Simulation summary

* delafossite YCuO$_2$ [R$\bar{3}$m, rhombohedral], Mg on the Cu site: HSE06 (remark: further charges may be stable) (+1/0) charge transition level above the VBM 2.59 eV, donor ionization energy (+1/0) 1.33 eV, acceptor ionization energy (0/-1) 2.87 eV, (0/-1) charge transition level below the CBM 1.05 eV, (-1/-3) charge transition level above the VBM 3.74 eV, (-1/-3) charge transition level below the CBM 0.17 eV
* K$_2$AgAs$_3$Se$_6$ [P2$_1$/c, monoclinic], Ho on the Ag site: DD-RSH-CAM (remark: further charges may be stable; 4f levels left out) (+2/0) charge transition level above the VBM 1.00 eV, (+2/0) charge transition level below the CBM 1.57 eV
* Ag$_2$GeTe$_2$S [Cmc2$_1$, orthorhombic], Ag vacancy: r2SCAN+rVV10 with HSE06 band edges acceptor ionization energy (0/-1) 0.05 eV, (0/-1) charge transition level below the CBM 0.63 eV
* Mg$_2$Cd$_3$Se$_5$ [I$\bar{4}$m2, tetragonal], Co on the Mg site: r2SCAN+rVV10 with HSE06 band edges (+1/0) charge transition level above the VBM 0.14 eV, donor ionization energy (+1/0) 2.12 eV
* CdZn$_2$Te$_3$ [Cc, monoclinic], Li on the Zn site, on the 4a site, fractional coordinates 0.0, 0.25, 0.5: HSE06 acceptor ionization energy (0/-1) 0.06 eV, (0/-1) charge transition level below the CBM 1.96 eV
* MgGa$_2$SnAs$_4$ [I$\bar{4}$2m, tetragonal], Zn on the Ga site: HSE06 acceptor ionization energy (0/-1) 0.03 eV, (0/-1) charge transition level below the CBM 1.14 eV
* C$_4$H$_4$CaO$_6$ [C2/c, monoclinic], C vacancy, on the 8f position with (x, y, z) = (0.17, 0.19, 0.78): HSE06 (+2/0) charge transition level above the VBM 1.43 eV, (+2/0) charge transition level below the CBM 4.88 eV
* CaIr2P2 [P3221], interstitial H: r2SCAN with HSE06 band edges (remark: further charges may be stable) (+1/-1) charge transition level above the VBM 0.70 eV, (+1/-1) charge transition level below the CBM 0.02 eV
* h-BN [P63/mmc], Be on B's site next to a vacancy of N: HSE06 (+2/0) charge transition level above the VBM 0.08 eV, (+2/0) charge transition level below the CBM 5.47 eV, acceptor ionization energy (0/-1) 4.43 eV, (0/-1) charge transition level below the CBM 1.12 eV, (-1/-2) charge transition level above the VBM 5.52 eV, (-1/-2) charge transition level below the CBM 0.03 eV
* beta-Si$_3$N$_4$ [P6$_3$/m, hexagonal], P interstitial: HSE06 (remark: further charges may be stable) (+3/+2) charge transition level above the VBM 0.38 eV, (+3/+2) charge transition level below the CBM 5.39 eV, (+2/+1) charge transition level above the VBM 1.42 eV, (+2/+1) charge transition level below the CBM 4.35 eV, (+1/0) charge transition level above the VBM 2.15 eV, donor ionization energy (+1/0) 3.62 eV
* SrSc2(SeO3)4 [P-1], Sc on Sr's site: r2SCAN with HSE06 band edges (+1/-1) charge transition level above the VBM 3.14 eV, (+1/-1) charge transition level below the CBM 2.49 eV
* KNaNdTaO$_5$ [P4/nmm, tetragonal], O vacancy, Wyckoff position 8j (0.02, 0.02, 0.67): r2SCAN with HSE06 band edges (remark: further charges may be stable; 4f levels left out) (+2/+1) charge transition level above the VBM 3.62 eV, (+2/+1) charge transition level below the CBM 1.35 eV, (+1/0) charge transition level above the VBM 3.79 eV, donor ionization energy (+1/0) 1.18 eV
* orthorhombic SiS$_2$, H interstitial: HSE06 (+1/-1) charge transition level above the VBM 2.25 eV, (+1/-1) charge transition level below the CBM 1.59 eV
* CaIn2P2 [P63/mmc], N on P's site: HSE06 acceptor ionization energy (0/-1) 1.07 eV, (0/-1) charge transition level below the CBM 0.05 eV
* antifluorite K$_2$Te, F on the Te site: HSE06 (+1/0) charge transition level above the VBM 2.27 eV, donor ionization energy (+1/0) 0.73 eV
* wolframite-type GaTaO$_4$, Mg on the Ga site: DD-RSH-CAM (+1/0) charge transition level above the VBM 1.61 eV, donor ionization energy (+1/0) 4.74 eV, acceptor ionization energy (0/-1) 1.71 eV, (0/-1) charge transition level below the CBM 4.64 eV
* CdPtGeO$_5$ [C2/c, monoclinic], In on the Cd site: r2SCAN with HSE06 band edges (remark: further charges may be stable) (+1/0) charge transition level above the VBM 1.82 eV, donor ionization energy (+1/0) 0.55 eV
* Zr3TiO8 [I-42m], Al on Ti's site: HSE06 (+1/-1) charge transition level above the VBM 1.09 eV, (+1/-1) charge transition level below the CBM 4.04 eV
* Ba$_6$SnNb$_4$O$_{18}$ [R$\bar{3}$m, rhombohedral], N on the O site, site multiplicity 18, Wyckoff letter h, frac. coords 0.16 0.84 0.69: r2SCAN with HSE06 band edges (+2/0) charge transition level above the VBM 1.43 eV, (+2/0) charge transition level below the CBM 3.33 eV, acceptor ionization energy (0/-1) 1.67 eV, (0/-1) charge transition level below the CBM 3.09 eV
* delta-GeS$_2$ [I4$_1$/acd, tetragonal], Ge interstitial: HSE06 (remark: further charges may be stable) (+2/0) charge transition level above the VBM 1.57 eV, (+2/0) charge transition level below the CBM 1.79 eV
* CuSbS$_3$ [R$\bar{3}$, rhombohedral], Sb on the S site: r2SCAN+rVV10 with HSE06 band edges (remark: further charges may be stable) (+3/+2) charge transition level above the VBM 0.26 eV, (+3/+2) charge transition level below the CBM 0.61 eV, (+2/+1) charge transition level above the VBM 0.41 eV, (+2/+1) charge transition level below the CBM 0.46 eV, (+1/0) charge transition level above the VBM 0.77 eV, donor ionization energy (+1/0) 0.10 eV
* Ba$_2$Y(CO$_3$)$_2$F$_3$ [Pbcn, orthorhombic], Zr on the Y site: r2SCAN with HSE06 band edges (+1/0) charge transition level above the VBM 5.31 eV, donor ionization energy (+1/0) 2.05 eV, acceptor ionization energy (0/-1) 5.87 eV, (0/-1) charge transition level below the CBM 1.49 eV, (-1/-3) charge transition level above the VBM 6.19 eV, (-1/-3) charge transition level below the CBM 1.17 eV
* wurtzite InP, Mg on the In site: DD-RSH-CAM acceptor ionization energy (0/-1) 0.06 eV, (0/-1) charge transition level below the CBM 1.48 eV; vs measured: InP (F-43m): defect level above the valence band 41 meV (for Mg, acceptor)
* InAlAs2 [R3m], As vacancy, site 3a at 0 0 0.62: r2SCAN+rVV10 with HSE06 band edges (+1/0) charge transition level above the VBM 0.54 eV, donor ionization energy (+1/0) 0.85 eV, acceptor ionization energy (0/-1) 0.77 eV, (0/-1) charge transition level below the CBM 0.61 eV